Calculated properties

## LaGeN2F (Cmcm), -0.8% uniaxial strain along [100]
r2SCAN meta-GGA results
energy relative to the unstrained cell: 0.381 meV/atom
uniaxial stress, positive in tension: -0.964 GPa

## Hg2STe (P-4m2), +1% biaxial strain in the (001) plane
r²SCAN+rVV10 results
energy relative to the unstrained cell: 0.652 meV/atom
mean in-plane stress, positive in tension: 0.367 GPa

## Ca8Co (Fm-3m, cubic), uniaxial strain ε = +1.5% along [110]
PET-OMAD-S (machine-learned potential) results
energy relative to the unstrained cell: 0.774 meV/atom
uniaxial stress, positive in tension: 0.423 GPa

## TbCuAs2 (P4/nmm, tetragonal), -0.75% equibiaxial strain in (001)
SevenNet-l3i5 (machine-learned potential) results
energy relative to the unstrained cell: 0.943 meV/atom
mean in-plane stress, positive in tension: -1.075 GPa

## Cs2PoI6 (Fm-3m, cubic), +4.5% equibiaxial strain in (110)
PET-MAD-S 1.6 (machine-learned potential) results
energy relative to the unstrained cell: 11.28 meV/atom
mean in-plane stress, positive in tension: 0.748 GPa

## SnCdSSe (P2/m, monoclinic), -2.4% equibiaxial strain in (001)
DFT (PBEsol) results
energy relative to the unstrained cell: 7.295 meV/atom
mean in-plane stress, positive in tension: -2.146 GPa

## indium disilicate (In2Si2O7) (P21/m, monoclinic), uniaxial strain ε = +0.75% along [100]
r2SCAN meta-GGA results
energy relative to the unstrained cell: 0.249 meV/atom
uniaxial stress, positive in tension: 1.071 GPa

## K2Li2SeTe (P4mm, tetragonal), uniaxial strain ε = +2.4% along [110]
r2SCAN meta-GGA results
energy relative to the unstrained cell: 1.947 meV/atom
uniaxial stress, positive in tension: 0.934 GPa

## ZnWO4 (P2/c), -1% uniaxial strain along [001]
DFT (PBEsol) results
energy relative to the unstrained cell: 0.754 meV/atom
uniaxial stress, positive in tension: -2.039 GPa

## Mg2SeTe (R-3m, rhombohedral), uniaxial strain ε = +0.5% along [1-100]
SOGGA11 results
energy relative to the unstrained cell: 0.139 meV/atom
uniaxial stress, positive in tension: 0.445 GPa

## L12 NbIr3, uniaxial strain ε = +3% along [110]
PET-MAD-S 1.6 (machine-learned potential) results
energy relative to the unstrained cell: 18.66 meV/atom
uniaxial stress, positive in tension: 12.68 GPa

## GaAl2B2Sb5 (R3m), -1.5% uniaxial strain along [0001], other dimensions held
r2SCAN meta-GGA results
energy relative to the unstrained cell: 2.689 meV/atom
uniaxial stress, positive in tension: -2.361 GPa

## Ag7Cu (P4/mmm, tetragonal), +1% equibiaxial strain in (110)
MACE-MPA-0 (machine-learned potential) results
energy relative to the unstrained cell: 0.769 meV/atom
mean in-plane stress, positive in tension: 0.686 GPa

## WSTe (R3m), -1.5% biaxial strain in the (0001) plane, other dimensions held
r²SCAN+D3(BJ) results
energy relative to the unstrained cell: 7.338 meV/atom
mean in-plane stress, positive in tension: -3.698 GPa

## BiNS2F6 (Cmmm, orthorhombic), under +1.5% shear between [100] and [010]
SevenNet-0+D3(BJ) (machine-learned potential) results
remark: doubtful: it relaxed to a cell whose proportions differ from the given one's by over 8%
energy relative to the unstrained cell: -0.431 meV/atom
shear stress: -0.128 GPa

## GaAlN2 (P3m1, trigonal), +1.2% equibiaxial strain in (10-10)
r2SCAN meta-GGA results
energy relative to the unstrained cell: 3.957 meV/atom
mean in-plane stress, positive in tension: 4.918 GPa